Computed values

| Crystal | Space group | Case | Method | Remark | Result | expt. |
|---|---|---|---|---|---|---|
| Al4Fe5Sn | P4/mmm | - | PBEsol+DMFT | - | electronic heat capacity coefficient γ 53.32 mJ/(mol K²) | - |
| Pd5Ti4 | P63/mcm | - | r2SCAN meta-GGA | - | energy above hull 68 meV/atom; cohesive energy 4.88 eV/atom; states at Fermi level 0.84 per eV per atom; unenhanced Sommerfeld coefficient 17.91 mJ/(mol K²); density 8.59 g/cm³ | - |
| BaBe4Li2O6 | P4/ncc | - | r2SCAN meta-GGA | - | vibrational entropy (50 K) 8 J/(mol K); vibrational entropy (100 K) 32 J/(mol K); vibrational entropy (200 K) 99 J/(mol K); vibrational entropy (298 K) 169 J/(mol K); vibrational entropy (600 K) 343 J/(mol K); vibrational entropy (1000 K) 495 J/(mol K) | - |
| O3SmTi | Pnma | - | r2SCAN+U | - | isochoric heat capacity (50 K) 14.5 J/(mol K); isochoric heat capacity (100 K) 39.5 J/(mol K); isochoric heat capacity (200 K) 80.0 J/(mol K); isochoric heat capacity (298 K) 99.5 J/(mol K); isochoric heat capacity (600 K) 117.5 J/(mol K); isochoric heat capacity (1000 K) 122.0 J/(mol K) | - |
| Ni2PtSi | P4/mmm | - | r2SCAN meta-GGA | - | energy above hull 64 meV/atom; cohesive energy 5.36 eV/atom; states at Fermi level 0.37 per eV per atom; unenhanced Sommerfeld coefficient 3.48 mJ/(mol K²); density 11.93 g/cm³; formation energy with spin-orbit coupling -0.439 eV/atom | - |
| AlK8Sb4 | Fd-3m | - | r2SCAN+rVV10 | - | energy above hull 29 meV/atom; cohesive energy 2.26 eV/atom; states at Fermi level 1.04 per eV per atom; unenhanced Sommerfeld coefficient 32.0 mJ/(mol K²); density 2.65 g/cm³; formation energy with spin-orbit coupling -0.552 eV/atom | - |
| AuCa3Sn2 | P4/mmm | - | r2SCAN meta-GGA | - | energy above hull 47 meV/atom; cohesive energy 3.44 eV/atom; states at Fermi level 0.44 per eV per atom; unenhanced Sommerfeld coefficient 6.30 mJ/(mol K²); density 5.80 g/cm³; formation energy with spin-orbit coupling -0.742 eV/atom | - |
| CaCuGaMg | C2/m | - | r2SCAN meta-GGA | - | energy above hull 97 meV/atom; cohesive energy 2.86 eV/atom; states at Fermi level 0.35 per eV per atom; unenhanced Sommerfeld coefficient 3.32 mJ/(mol K²); density 3.95 g/cm³ | - |
| AlO5ScSr2 | Ima2 | - | r2SCAN meta-GGA | - | vibrational entropy (50 K) 12.6 J/(mol K); vibrational entropy (100 K) 49.5 J/(mol K); vibrational entropy (200 K) 126.9 J/(mol K); vibrational entropy (298 K) 190.8 J/(mol K); vibrational entropy (600 K) 326.7 J/(mol K); vibrational entropy (1000 K) 436.5 J/(mol K) | - |
| Ni5Pt4 | I4/mmm | - | PBEsol+DMFT | - | electronic heat capacity coefficient γ 73.656 mJ/(mol K²) | - |
| LaTe2 | Pma2 | - | r2SCAN+rVV10 | - | energy above hull 0.0 meV/atom; cohesive energy 4.72 eV/atom; states at Fermi level 0.09 per eV per atom; unenhanced Sommerfeld coefficient 0.66 mJ/(mol K²); density 6.81 g/cm³; formation energy with spin-orbit coupling -1.637 eV/atom | LaTe2 (Fe2As structure, P4/nmm): density = 6.82 g/cm³ |
| Hf5Nb3 | Immm | - | a learned potential, harmonic, at constant volume, without any electrons' part, on a structure that the potential relaxed and DFT didn't | - | harmonic heat capacity at 298 K by a learned potential 194.4 J/(mol K) | - |
| Ba2Zn3 | Immm | - | r2SCAN meta-GGA | - | energy above hull 0.0 meV/atom; cohesive energy 1.91 eV/atom; states at Fermi level 0.56 per eV per atom; unenhanced Sommerfeld coefficient 6.60 mJ/(mol K²); density 5.25 g/cm³ | - |
| Pd2Ti4Zn5 | P2/m | - | r2SCAN meta-GGA | - | energy above hull 97 meV/atom; cohesive energy 3.43 eV/atom; states at Fermi level 0.48 per eV per atom; unenhanced Sommerfeld coefficient 12.5 mJ/(mol K²); density 7.16 g/cm³ | - |
| As4BeGe2Hg | I-4 | - | r2SCAN, harmonic, at constant volume | - | harmonic heat capacity at 298 K by r2SCAN 181.6 J/(mol K) | - |
| HfVIr | Imma | - | r2SCAN meta-GGA | - | energy above hull 0.0 meV/atom; cohesive energy 6.83 eV/atom; states at Fermi level 0.58 per eV per atom; unenhanced Sommerfeld coefficient 4.08 mJ/(mol K²); density 14.48 g/cm³; formation energy with spin-orbit coupling -0.790 eV/atom | - |
| CaNSnSr2 | P4/mmm | - | r2SCAN+rVV10 | - | energy above hull 28 meV/atom; cohesive energy 3.74 eV/atom; states at Fermi level 0.57 per eV per atom; unenhanced Sommerfeld coefficient 6.70 mJ/(mol K²); density 4.35 g/cm³; formation energy with spin-orbit coupling -0.871 eV/atom | - |
| AuGa12Y4 | Im-3m | temperature: 1360, phases: both | r2SCAN meta-GGA | - | change of enthalpy from crystal to melt at 1360 K, by ab initio dynamics 298 kJ/mol; change of volume from crystal to melt at 1360 K, by ab initio dynamics 8.2 %; density of the melt at 1360 K, by ab initio dynamics 6.04 g/cm³; mean diffusion coefficient of the melt's atoms at 1360 K, by ab initio dynamics 2.7 10⁻⁵ cm²/s; density of states at the Fermi level of the melt at 1360 K, by ab initio dynamics 0.47 per eV and atom; volume of the crystal at 1360 K, by ab initio dynamics 20.76 Å³ per atom | - |
| GdO2Rb | R-3m | - | r2SCAN meta-GGA | - | isochoric heat capacity (50 K) 25.2 J/(mol K); isochoric heat capacity (100 K) 50.8 J/(mol K); isochoric heat capacity (200 K) 78.0 J/(mol K); isochoric heat capacity (298 K) 88.4 J/(mol K); isochoric heat capacity (600 K) 96.8 J/(mol K); isochoric heat capacity (1000 K) 98.8 J/(mol K) | - |
| V6O13 | C2/m | - | r2SCAN+U | - | energy above hull 0.0 meV/atom; states at Fermi level 0.10 per eV per atom; unenhanced Sommerfeld coefficient 4.6 mJ/(mol K²); density 3.92 g/cm³ | density = 3.9 g/cm³ (monoclinic) |
| Fe5MoV6 | Immm | - | r2SCAN meta-GGA | - | energy above hull 56 meV/atom; cohesive energy 4.81 eV/atom; states at Fermi level 0.77 per eV per atom; unenhanced Sommerfeld coefficient 21.7 mJ/(mol K²); density 7.26 g/cm³ | - |
| Y2NiRh3 | R-3m | - | r2SCAN meta-GGA | - | energy above hull 3 meV/atom; cohesive energy 5.56 eV/atom; states at Fermi level 0.65 per eV per atom; unenhanced Sommerfeld coefficient 9.24 mJ/(mol K²); density 8.92 g/cm³ | - |
| CoPt2 | C2/m | - | PBEsol+DMFT | - | electronic heat capacity coefficient γ 41.34 mJ/(mol K²) | - |
| Ag2Sn2Te3 | P21/c | - | r2SCAN+rVV10 | - | energy above hull 103 meV/atom; cohesive energy 3.07 eV/atom; states at Fermi level 0.05 per eV per atom; unenhanced Sommerfeld coefficient 0.84 mJ/(mol K²); density 6.85 g/cm³; formation energy with spin-orbit coupling -0.088 eV/atom | - |
| NiO8Se2Sr | R-3 | - | r2SCAN+U | - | vibrational entropy (50 K) 24 J/(mol K); vibrational entropy (100 K) 77 J/(mol K); vibrational entropy (200 K) 176 J/(mol K); vibrational entropy (298 K) 257 J/(mol K); vibrational entropy (600 K) 431 J/(mol K); vibrational entropy (1000 K) 574 J/(mol K) | - |
| Au4Al with Zn substituted for 5 of the 16 Au atoms and Sn for 1 of the 4 Al atoms | - | - | r2SCAN meta-GGA | it fails the test of stability | volume change on forming from the elements 1.64 %; heat of formation -0.2164 eV/atom; energy above competing phases 0.0490 eV/atom | - |
| melt-quenched amorphous S-Ge (35 at.% Ge, balance S) | - | - | r2SCAN+rVV10 | a learned potential made the glass | vibrational entropy at 300 K 3.69 k_B per atom; zero-point energy 42.2 meV/atom | - |
| AsNiTi | P63/mmc | - | PBEsol+DMFT | - | electronic heat capacity coefficient γ 5.460 mJ/(mol K²) | - |
| Y(HCO2)3 | R3m | - | r2SCAN meta-GGA | - | isochoric heat capacity (50 K) 26 J/(mol K); isochoric heat capacity (100 K) 84 J/(mol K); isochoric heat capacity (200 K) 144 J/(mol K); isochoric heat capacity (298 K) 173 J/(mol K); isochoric heat capacity (600 K) 233 J/(mol K); isochoric heat capacity (1000 K) 273 J/(mol K) | - |
| FeGa2Y | Cmmm | - | r2SCAN meta-GGA | - | energy above hull 142 meV/atom; cohesive energy 4.05 eV/atom; states at Fermi level 0.46 per eV per atom; unenhanced Sommerfeld coefficient 4.32 mJ/(mol K²); density 6.31 g/cm³ | - |
| Zr2NbC3 | Pnma | - | r2SCAN meta-GGA | - | energy above hull 14 meV/atom; cohesive energy 7.66 eV/atom; states at Fermi level 0.25 per eV per atom; unenhanced Sommerfeld coefficient 3.54 mJ/(mol K²); density 6.95 g/cm³ | - |
| Ag2PbSe2 | P-3m1 | - | r2SCAN meta-GGA | - | entropy at 298.15 K 256.80 J/(mol K) | - |